Simulation summary

LiPVO4F (P-1); r2SCAN meta-GGA (remark: doubtful: differences from other cells or methods may come from unequal k-meshes, smearings or other settings); highest spin moment of any atom: 1.659 μ_B
SrPd$_{2}$(110) [Fd-3m]/MoO$_{3}$(100) [Pnma] interface; r2SCAN+rVV10 (remark: this method failed a lab check: work of separation); work of separation: 2.10 J/m2